Calculated properties

Cs2RbTl3Cl6 (No. 12) by r2SCAN+rVV10 => energy spacing of the two uppermost valence bands 0.00 eV
MgH4S2I2 (Cmm2) by r2SCAN+rVV10 => energy spacing of the two uppermost valence bands 0.13 eV
KNbSe2 (No. 194) by r2SCAN => energy spacing of the two uppermost valence bands 0.46 eV
BaLa4Ti4O15 (No. 158) by r2SCAN => energy spacing of the two uppermost valence bands 0.00 eV
Na4BaO3 (No. 9) by r2SCAN => energy spacing of the two uppermost valence bands 0.00 eV
CsRbK2OI2 (No. 107) by r2SCAN+rVV10 => energy spacing of the two uppermost valence bands 0.00 eV
Cs3Ga4Al5 (No. 119) by r2SCAN => energy spacing of the two uppermost valence bands 0.37 eV
AgSbS (No. 62) by r2SCAN+rVV10 => energy spacing of the two uppermost valence bands 0.12 eV
ordered In0.25Ga0.75Te (No. 186) by r2SCAN+rVV10 => energy spacing of the two uppermost valence bands 0.37 eV
Rb3IO5 (No. 63) by r2SCAN => energy spacing of the two uppermost valence bands 0.00 eV
C6H18N16O6 (P-1) by r2SCAN+rVV10 => energy spacing of the two uppermost valence bands 0.19 eV
FrLuHgS3 (No. 63) by r2SCAN+rVV10 => energy spacing of the two uppermost valence bands 0.04 eV
Bi2CdHfO6 (No. 146) by r2SCAN => energy spacing of the two uppermost valence bands 0.04 eV
mullite-type Bi2Ga4O9 by r2SCAN => energy spacing of the two uppermost valence bands 0.00 eV
Fr2NaSb (P63/mmc) by r2SCAN+rVV10 => energy spacing of the two uppermost valence bands 0.00 eV
Na2InSbSe4 (No. 10) by r2SCAN+rVV10 => energy spacing of the two uppermost valence bands 1.06 eV
Rb2TlAlSb2 (No. 72) by r2SCAN+rVV10 => energy spacing of the two uppermost valence bands 0.31 eV
(H3O)2MgZr2(SO4)6·2H2O (No. 1) by r2SCAN+rVV10 => energy spacing of the two uppermost valence bands 0.99 eV
ZnSnF4 (P1) by r2SCAN => energy spacing of the two uppermost valence bands 1.08 eV
Na2LiBiMg2O6 (No. 12) by r2SCAN => energy spacing of the two uppermost valence bands 0.03 eV
CoPtTaO6 (P42nm) by r2SCAN+U => energy spacing of the two uppermost valence bands 0.00 eV
In2SiTe (I-42d) by r2SCAN+rVV10 => energy spacing of the two uppermost valence bands 0.00 eV
KNa2BO3 (No. 59) by r2SCAN => energy spacing of the two uppermost valence bands 0.03 eV
Rb2AgNp3O12 (No. 166) by r2SCAN => energy spacing of the two uppermost valence bands 0.00 eV
RbKNaH3 (No. 11) by r2SCAN => energy spacing of the two uppermost valence bands 0.04 eV
Cs3NaSe2 (Ibam) by r2SCAN+rVV10 => energy spacing of the two uppermost valence bands 0.00 eV
TlCaBiO4 (No. 74) by r2SCAN => energy spacing of the two uppermost valence bands 0.15 eV
LuF3 (No. 164) by r2SCAN => energy spacing of the two uppermost valence bands 0.33 eV
hexagonal LiZnSb by r2SCAN => energy spacing of the two uppermost valence bands 0.02 eV
Cs2Ac2Ti3O10 (I4/mmm) by r2SCAN => energy spacing of the two uppermost valence bands 0.00 eV
K3Na2TlCl6 (No. 12) by r2SCAN+rVV10 => energy spacing of the two uppermost valence bands 1.06 eV
LaCu3S3 (R-3) by r2SCAN => energy spacing of the two uppermost valence bands 0.00 eV